Compound, Symmetry, Method, Result
Ra(OH)Br, Pnma, r2SCAN, electric field gradient Vzz at Ra 22.9 ×10²¹ V/m²; (Vxx − Vyy)/Vzz at the Ra site 0.65; electric field gradient Vzz at O 13.9 ×10²¹ V/m²; (Vxx − Vyy)/Vzz at the O site 0.05; O quadrupolar coupling constant CQ (absolute value) 8.60 MHz; highest NQR transition frequency for O 2.58 MHz
Ba8RhPt2Au, P2/m, r2SCAN, electric field gradient Vzz at Rh 0.47 ×10²¹ V/m²; (Vxx − Vyy)/Vzz at the Rh site 0.80
Tl2Ca(CO3)2, R-3m, r2SCAN+rVV10, electric field gradient Vzz at Tl 11.6 ×10²¹ V/m²; (Vxx − Vyy)/Vzz at the Tl site 0.00; electric field gradient Vzz at Ca 1.03 ×10²¹ V/m²; (Vxx − Vyy)/Vzz at the Ca site 0.00; Ca quadrupolar coupling constant CQ (absolute value) 1.02 MHz; highest NQR transition frequency for Ca 0.218 MHz
Fe2PS3, Pm, r2SCAN, electric field gradient Vzz at P 9.18 ×10²¹ V/m²; (Vxx − Vyy)/Vzz at the P site 0.66
SrPdPtGa2, P4/nmm, r2SCAN, electric field gradient Vzz at Sr 1.52 ×10²¹ V/m²; (Vxx − Vyy)/Vzz at the Sr site 0.00; Sr quadrupolar coupling constant CQ (absolute value) 11.2 MHz; highest NQR transition frequency for Sr 1.86 MHz; electric field gradient Vzz at Pd 8.80 ×10²¹ V/m²; (Vxx − Vyy)/Vzz at the Pd site 0.00
Sc2HfPt2, P4/mbm, r2SCAN, electric field gradient Vzz at Sc -2.99 ×10²¹ V/m²; (Vxx − Vyy)/Vzz at the Sc site 0.90; Sc quadrupolar coupling constant CQ (absolute value) 15.9 MHz; highest NQR transition frequency for Sc 3.12 MHz; (Vxx − Vyy)/Vzz at the Hf site 0.00
URuB4, Cmmm, r2SCAN, electric field gradient Vzz at Ru 2.18 ×10²¹ V/m²; (Vxx − Vyy)/Vzz at the Ru site 0.62; Ru quadrupolar coupling constant CQ (absolute value) 24.3 MHz; highest NQR transition frequency for Ru 6.83 MHz
RbNaPbCl6, P312, r2SCAN+rVV10, electric field gradient Vzz at Rb -1.40 ×10²¹ V/m²; (Vxx − Vyy)/Vzz at the Rb site 0.00; Rb quadrupolar coupling constant CQ (absolute value) 4.53 MHz; highest NQR transition frequency for Rb 2.27 MHz; electric field gradient Vzz at Na 0.23 ×10²¹ V/m²; (Vxx − Vyy)/Vzz at the Na site 0.00